Calculated properties

According to DFT (r2SCAN), NiPd6Au5 (Immm) has a nickel site moment of 1.26 Bohr magnetons.
At the DFT (r2SCAN) level, cubic CrFe₄Rh (F4̄3m, cubic) shows a chromium site moment of -3.44 Bohr magnetons, an iron site moment of 2.75 Bohr magnetons and a rhodium site moment of 0.69 Bohr magnetons.
According to DFT (r2SCAN), tetragonal Co₄Ni₁₅Al (P4/mmm, tetragonal) has an aluminum site moment of -0.04 Bohr magnetons.
At the r2SCAN+U+rVV10 level, tetragonal Cs₃MnBr₇ (P4/mbm, tetragonal) shows a manganese site moment of 3.55 Bohr magnetons.
At the r2SCAN+U level, orthorhombic BaYb₂CoO₅ (Pnma, orthorhombic) shows a cobalt site moment of 2.46 Bohr magnetons.
According to DFT (r2SCAN), orthorhombic TiPdP (Pnma, orthorhombic) has a titanium site moment of 0.58 Bohr magnetons and a palladium site moment of 0.08 Bohr magnetons.
According to DFT (r2SCAN), orthorhombic Rb₂Ni₃NpS₆ (Fmmm, orthorhombic) has a neptunium site moment of 2.93 Bohr magnetons.
At the DFT (r2SCAN) level, K3CaIrO6 (R-3c) shows an iridium site moment of 0.76 Bohr magnetons and an oxygen site moment of 0.12 Bohr magnetons.
According to DFT (r2SCAN), tetragonal V₃Fe (P4/mmm, tetragonal) has an iron site moment of 1.83 Bohr magnetons.
According to DFT (r2SCAN), rhombohedral UPuN₂ (R3̄m, rhombohedral) has a uranium site moment of -1.18 Bohr magnetons, a plutonium site moment of 4.40 Bohr magnetons and a nitrogen site moment of -0.03 Bohr magnetons.
According to r2SCAN+U+rVV10, trigonal KBiMnCl₆ (P3̄1c, trigonal) has a manganese site moment of 4.50 Bohr magnetons.
At the DFT (r2SCAN) level, hexagonal LaIr₂Ga₉ (P6/mmm, hexagonal) shows a lanthanum site moment of 0.10 Bohr magnetons.
According to DFT (r2SCAN), monoclinic YMgFe (C2/m, monoclinic) has an yttrium site moment of -0.19 Bohr magnetons and an iron site moment of 2.48 Bohr magnetons.
According to DFT (r2SCAN), rhombohedral Mn₃CoSi₄ (R3, rhombohedral) has a manganese site moment of 2.10 Bohr magnetons and a cobalt site moment of 0.48 Bohr magnetons.
At the r2SCAN+rVV10 level, monoclinic RbCeP₂S₆ (P2₁/c, monoclinic) shows a cerium site moment of 0.99 Bohr magnetons.
According to DFT (r2SCAN), rhombohedral Ag₆PbF₁₂ (R3̄, rhombohedral) has a silver site moment of 0.22 Bohr magnetons.
At the r2SCAN+rVV10 level, monoclinic Ag₂PbIrBr₈ (P2/m, monoclinic) shows a silver site moment of 0.04 Bohr magnetons and an iridium site moment of 0.08 Bohr magnetons.
At the DFT (r2SCAN) level, tetragonal La₂YSn₂ (P4/mbm, tetragonal) shows a lanthanum site moment of 0.08 Bohr magnetons and an yttrium site moment of 0.13 Bohr magnetons.
According to DFT (r2SCAN), orthorhombic CsPuSF₂ (Cmcm, orthorhombic) has a plutonium site moment of 4.21 Bohr magnetons and a sulfur site moment of -0.07 Bohr magnetons.
At the DFT (r2SCAN) level, rhombohedral Mn₃CrSe₆ (R3, rhombohedral) shows a chromium site moment of 3.07 Bohr magnetons.
According to DFT (r2SCAN), tetragonal Y₂MnCoSi₂ (P4̄m2, tetragonal) has an yttrium site moment of 0.03 Bohr magnetons, a manganese site moment of 3.29 Bohr magnetons, a cobalt site moment of -1.09 Bohr magnetons and a silicon site moment of -0.05 Bohr magnetons.
At the r2SCAN+rVV10 level, K3AgU3S8 (R-3m) shows a uranium site moment of 1.91 Bohr magnetons.
At the DFT (r2SCAN) level, orthorhombic Ta₄VB₆ (Cmmm, orthorhombic) shows a vanadium site moment of 0.11 Bohr magnetons.
According to DFT (r2SCAN), FeNi12Pt3 (P4/mmm) has an iron site moment of 3.16 Bohr magnetons.
At the DFT (r2SCAN) level, hexagonal Zr₃PtAl₃Si₂ (P6̄2m, hexagonal) shows a zirconium site moment of 0.18 Bohr magnetons and a platinum site moment of 0.04 Bohr magnetons.
According to DFT (r2SCAN), VMo2Cr (F-43m) has a vanadium site moment of -1.05 Bohr magnetons and a chromium site moment of 1.72 Bohr magnetons.
At the r2SCAN+rVV10 level, monoclinic Na₃CrTi₂Te₆ (C2/m, monoclinic) shows a chromium site moment of 3.25 Bohr magnetons and a titanium site moment of 0.91 Bohr magnetons.
According to DFT (r2SCAN), MgFePd6 (P4/mmm) has a magnesium site moment of -0.03 Bohr magnetons and an iron site moment of 3.53 Bohr magnetons.
At the DFT (r2SCAN) level, La2Ni15Ag2 (R-3m) shows a lanthanum site moment of -0.10 Bohr magnetons.
At the DFT (r2SCAN) level, trigonal KCuHgF₆ (P312, trigonal) shows a copper site moment of 1.21 Bohr magnetons and a fluorine site moment of 0.13 Bohr magnetons.
At the DFT (r2SCAN) level, orthorhombic Rh₃B (Cmcm, orthorhombic) shows a boron site moment of -0.03 Bohr magnetons.
At the DFT (r2SCAN) level, cubic UFe₂Zn₂₀ (Fd3̄m, cubic) shows a uranium site moment of 2.39 Bohr magnetons.